{"compound": "Cu2InAlS4", "space_group": "I-4", "method": "full matrix elements in PBEsol, on HSE06's bands", "hole mobility from full matrix elements [cm²/(V s)]": 25}
{"compound": "tetragonal Cr2SrP2", "space_group": "I4/mmm, No. 139", "method": "DFT (r2SCAN)", "plasma frequency [eV]": 3.31, "rms Fermi velocity [×10⁵ m/s]": 4.17, "resistivity times mean free path [×10⁻¹⁶ Ω m²]": 19.1, "lowest plasma frequency [eV]": 1.84, "highest plasma frequency [eV]": 3.84, "resistivity times mean free path along best axis [×10⁻¹⁶ Ω m²]": 14.0}
{"compound": "monoclinic UTl2O2S2", "space_group": "C2/m, No. 12", "method": "r2SCAN+rVV10", "hole mass (at 2° from a) [m_e]": 0.24, "hole mass (along b) [m_e]": 2.6, "hole mass (at 2° from the normal to the ab plane) [m_e]": 4.8}
{"compound": "orthorhombic ReNd3O7", "space_group": "Cmcm, No. 63", "system": "(101) facet, top layer half a layer of O, then O and O, from the bulk band edges", "method": "DFT (r2SCAN)", "remark": "4f levels left out", "surface electron affinity [eV]": 3.4}
{"compound": "α-CaF2", "system": "vacancy–F complex (v(Ca)–F(i))", "method": "DFT (r2SCAN)", "remark": "the host may rearrange around v_Ca–F_i(+2); the host may rearrange around v_Ca(+1); a lower state of v_Ca(+1) may be missing; the host may rearrange around F_i(+1)", "binding energy (positive if they attract) (v_Ca(+1) + F_i(+1) → v_Ca–F_i(+2)) [eV]": 0.68}
{"compound": "U2Pu3O10", "space_group": "C2/m", "method": "r2SCAN+U", "magnetisation [T]": 0.93}
{"compound": "hexagonal CoWGe", "space_group": "P-62m, No. 189", "system": "(10-10) facet, film thickness 20.7 Å", "method": "HSE12s", "calculated band gap [eV]": 0.0}
{"compound": "orthorhombic Cu4ZrSc2Ge4", "space_group": "Immm, No. 71", "method": "DFT (r2SCAN)", "electrons per atom (filled shells, Ge 4s)": 1.4, "band centre from the Fermi level (filled shells, Ge 4s) [eV]": -9.61, "electrons per atom (filled shells, Ge 4p)": 3.4, "band centre from the Fermi level (filled shells, Ge 4p) [eV]": -3.65}